First-principles data

* BaV6O11 [P6_3/mmc]: PBEsol (remark: in its own antiferromagnetic order) magnetic moment 0.00 μB/formula unit
* VSnSe4 [P2/m]: LDA net moment 0.34 μB/formula unit
* Na2HgCd2Te4 [C2/c]: r2SCAN magnetic moment per formula unit 0.00 μB
* CsAgI2 [Cmc21]: r2SCAN net magnetic moment 0.00 μB/formula unit
* BaZnOS [Cmcm]: r2SCAN total magnetic moment 0.00 μB per formula unit
* Ti4Cr4CN7 [Amm2]: BLYP (remark: doubtful; another spin order may be lower) net magnetic moment 9.05 μB per formula unit
* Cu9Mg8Fe3Sb4O27 [P-62m]: r²SCAN+U (remark: the magnetic order is undecided) total spin moment per formula unit 5.00 μB
* Ba2CuPdO4 [Amm2]: r2SCAN magnetic moment 0.00 μB per formula unit
* Co2Ir [P-3m1]: r2SCAN net magnetic moment 0.00 μB per formula unit
* CuScS2 [P3m1]: vdW-DF3-opt2 total magnetization per formula unit 0.00 μ_B
* VFeAs2 [P2_1/m]: r2SCAN net magnetic moment 0.00 μB per formula unit
* Co2Pd2Cu3 [Imm2]: HSE06 (remark: another spin order may be lower) total magnetization per formula unit 5.00 μ_B
* TaOsAl [P4/nmm]: r2SCAN total magnetic moment 0.00 μB/formula unit
* CaMnS3 [P6_3mc]: r2SCAN (remark: another spin order may be lower) net moment 2.99 μB/formula unit
* Ba6Rh2Au [P-31m]: r2SCAN magnetic moment per formula unit 0.00 μB
* Ta7Mn6B2C6 [P6/m]: PBE net moment 0.00 μB/formula unit
* U2Mn3Si [P6_3/mmc]: r2SCAN (remark: doubtful) magnetic moment per formula unit 2.29 μB
* NbRhZn2 [F-43m]: r2SCAN total magnetic moment 0.00 μB per formula unit
* VFe4Pd [F-43m]: vdW-DF-cx (remark: doubtful) net magnetic moment 6.63 μB/formula unit
* Ag32Cu15Ge2O4(PO4)15 [P1]: r2SCAN net magnetic moment 0.00 μB/formula unit
* SbVSe4 [P-6m2]: PBE+D3(BJ) (remark: another spin order may be lower) magnetic moment 0.91 μB per formula unit
* SrMnSi [P4/nmm]: PBEsol (remark: other calculations of this phase find no net moment) total spin moment 2.05 μB per formula unit
* CuNi2S3 [Fdd2]: r2SCAN magnetic moment 0.13 μB/formula unit
* Hf2NiPdGe2 [P-4m2]: r2SCAN total magnetic moment per formula unit 0.00 μB
* AlB2-type CrB2 [P6/mmm]: BLYP+SOC (remark: other calculations of this phase find no net moment) magnetic moment per formula unit 0.82 μB
* Ba2YRuO6 [Fm-3m]: PBE (remark: other calculations of this phase find no net moment) total magnetization per formula unit 3.00 μ_B
* BiGaO2 [P2_1]: r²SCAN+rVV10 total magnetization per formula unit 0.00 μ_B
* Cu3GeP7 [P2_1/m]: r2SCAN total magnetic moment 0.00 μB/formula unit
* Ca2Ir2Be [C2/c]: r2SCAN magnetic moment per formula unit 0.4 μB
* Fe3CrO6 [I-4m2]: r²SCAN+U total spin moment 0.00 μB/formula unit
* YZrMn17 [P1]: r2SCAN magnetic moment per formula unit 0.00 μB
* LaCuMgS3 [Cmcm]: HSEsol magnetic moment 0.00 μB/formula unit